First-principles data

Compound  Symmetry  Case  Theory  Remark  Result  lab value
AlAsO4  P21  -  DFT (r2SCAN)  -  ΔE$_{f}$ -2.15 eV/atom  AlAsO4 (P3121): formation enthalpy = -1431.1 kJ/mol (298.15 K)
K$_{3}$(BF$_{4}$)F$_{2}$  Cmc2$_{1}$, no. 36  -  DFT (r2SCAN)  -  energy above the convex hull 62 meV/atom; cohesion energy 4.46 eV/atom; density 2.42 g/cm³  -
CsRb$_{2}$SbI$_{6}$  R3, no. 146  -  r2SCAN+rVV10  -  energy above the convex hull 76 meV/atom; cohesion energy 2.54 eV/atom; density 3.85 g/cm³; DFT+SOC formation energy -1.133 eV/atom  -
CrRu4  R-3m  double counting: fixed, bands: pbesol, kelvin: 600  PBEsol+DMFT at 600 K with a fixed double counting  -  magnetic-ion share of the DMFT DOS at the gap edge where that share is smaller (0 if gapless or if a wide band sets the gap) 0.00 %  -
alpha-CdP$_{2}$O$_{6}$  -  -  DFT (r2SCAN)  -  ΔE$_{f}$ -2.18 eV/atom  -
K$_{2}$BaThTe$_{4}$  P2/m, no. 10  -  hybrid DFT (HSE06)  -  calculated smallest direct band-gap energy E$_{g}$,dir 1.95 eV; bandgap calculated with spin–orbit coupling (SOC) 1.75 eV; calculated smallest direct gap including spin–orbit coupling (SOC) 1.75 eV  -
Sb$_{2}$S$_{3}$  C2/m, no. 12  tellurium at the antimony position, site 4i at 0.13 0 0.49  r2SCAN+rVV10 with HSE06 band edges  -  transition level ε(+1/-1) measured from the VBM 1.02 eV; transition level ε(+1/-1) measured down from the CBM 0.59 eV  -
RbKBa5MgFe4W2O19  P3m1  (11-20) surface  DFT (r2SCAN)  -  surface ionization potential (IP) 4.41 eV  -
ordered Cs$_{0.75}$Na$_{0.25}$O$_{2}$  C2/m, no. 12  -  SevenNet-l3i5 (machine-learned potential)  -  lowest ω$_{opt}$(Γ) (< 0 if imaginary) 37.25 cm-1  -
LaCuAuGe$_{2}$  I$\bar{4}$m2, no. 119  -  DFT (r2SCAN)  -  volume per atom 19.5 Å3/atom  -
VMnGa$_{2}$  F$\bar{4}$3m, no. 216  -  MACE-MPA-0 (machine-learned potential)  -  lowest ω$_{opt}$(Γ) (< 0 if imaginary) 116.9 cm-1  -
Sc$_{2}$CuZn$_{16}$  R3m, no. 160  -  DFT (r2SCAN)  -  average partial charge on scandium by Bader partitioning 1.53 e; average partial charge on copper by Bader partitioning -0.28 e; average partial charge on zinc by Bader partitioning -0.17 e  -
Ca$_{3}$Ge$_{2}$Si$_{2}$  C2/m, no. 12  -  DFT (r2SCAN)  -  Ge-site V$_{zz}$ 10.7 ×10²¹ V/m²; Ge quadrupolar asymmetry parameter η$_{Q}$ 1; absolute value of eQV_zz/h at the germanium nucleus 50.8 MHz; max. NQR freq. (Ge) 7.74 MHz; Si-site V$_{zz}$ 4.09 ×10²¹ V/m²; Si quadrupolar asymmetry parameter η$_{Q}$ 0.72  -
ordered Hg$_{0.25}$Cd$_{0.75}$S  P$\bar{4}$3m, no. 215  lithium at the mercury position  hybrid DFT (HSE06)  further charges may be stable  transition level ε(+1/-1) measured from the VBM 0.27 eV; transition level ε(+1/-1) measured down from the CBM 1.39 eV  -
SrMgZn$_{2}$  Amm2, no. 38  -  rev-vdW-DF2  -  DOS within ~0.2 eV of E$_{F}$ 0.543 states/eV per atom; mean Fermi speed 5.656 10⁵ m/s  -
Sr$_{4}$Fe$_{3}$InO$_{12}$  Im$\bar{3}$m, no. 229  -  r2SCAN+U  -  wavelength of the dip in R(λ) 650 nm; reflectance at the dip 16 %  -